Formula; Symmetry; Case; Theory; Remark; Result
indium zirconium fluoride (In2ZrF6); P-3m1; -; r2SCAN+rVV10; -; lowest zone-center optical phonon frequency (negative if imaginary) 43.10 cm^-1
Pt2AgGa; P4/mmm; -; DFT-PBEsol; -; "lowest zone-center optical phonon frequency (negative if imaginary) 68.64 cm^-1; e-ph resistivity at 300 K (I ∥ ab) 4.194 μΩ-cm; ρph(300 K) along c 3.262 μΩ-cm; total EPC strength λ 0.154; electron mean free path (EMFP) at 300 K 33.35 nm"
CdSe2Sn2Te; P3m1; +3% biaxial strain in the (0001) plane, other dimensions held; PET-MAD-S 1.6 (machine-learned potential); -; lowest zone-center optical phonon frequency (negative if imaginary) 25.42 cm^-1
barium silver arsenide (Ba4AgAs); P2/m; -; rVV10; -; lowest zone-center optical phonon frequency (negative if imaginary) 29.32 cm^-1
Ta4Nb3 intermetallic; P6/mmm; -3.6% biaxial strain in the (0001) plane, other dimensions held; MACE-MPA-0 (machine-learned potential); -; lowest zone-center optical phonon frequency (negative if imaginary) 106.5 cm^-1
GeSeTe3Zr; Cmc21; -; PET-OMat-S+D3(BJ) (machine-learned potential); -; lowest zone-center optical phonon frequency (negative if imaginary) 42.94 cm^-1
beryllium cadmium zinc telluride (Be2CdZn3Te6); P3m1; +3% shear strain between [1-100] and [11-20]; DFT-PBEsol; -; lowest zone-center optical phonon frequency (negative if imaginary) 24.45 cm^-1
BaCo2Si2; I4/mmm; -; PET-OMat-S (machine-learned potential); -; lowest zone-center optical phonon frequency (negative if imaginary) 110.3 cm^-1
Ag3NbSeTe3; R3m; on the lattice of K3NbSeTe3; DFT-PBEsol; -; lowest zone-center optical phonon frequency (negative if imaginary) 19.07 cm^-1
zirconium chromium nitride (ZrCrN); P4/nmm; -; DFT (r2SCAN); doubtful; lowest zone-center optical phonon frequency (negative if imaginary) 109.3 cm^-1
MgTiCuZn; F-43m; at 20 GPa; DFT-PBEsol; -; lowest zone-center optical phonon frequency (negative if imaginary) 170.4 cm^-1
calcium lithium phosphide (CaLiP); P63/mmc; -; hybrid DFT (HSE06); -; lowest zone-center optical phonon frequency (negative if imaginary) 115.9 cm^-1
Pb7S2SeTe4; R3m; -; DFT-PBEsol; -; "lowest zone-center optical phonon frequency (negative if imaginary) 23.22 cm^-1; κl,avg (300 K) 1.074 W/m·K; 300 K lattice thermal conductivity (LTC) transverse to the c axis 1.033 W/m·K; lattice thermal conductivity in the c direction at 300 K 1.155 W/m·K; isotopically pure lattice thermal conductivity κ_pure at 300 K, averaged over x, y and z 1.075 W/m·K"
CaHfNi2 intermetallic; P4/mmm; -; DFT-PBEsol; -; "lowest zone-center optical phonon frequency (negative if imaginary) 94.53 cm^-1; e-ph resistivity at 300 K (I ∥ ab) 11.20 μΩ-cm; ρph(300 K) along c 19.45 μΩ-cm; total EPC strength λ 0.233; electron mean free path (EMFP) at 300 K 9.679 nm"
ZnSnBi2 intermetallic; I-42d; +0.75% uniaxial strain along [001]; DFT-PBEsol; -; lowest zone-center optical phonon frequency (negative if imaginary) 25.63 cm^-1
NaCl-type gallium mononitride; -; -3% biaxial strain in the (111) plane, other dimensions held; GFN1-xTB (tight binding); -; lowest zone-center optical phonon frequency (negative if imaginary) 155.5 cm^-1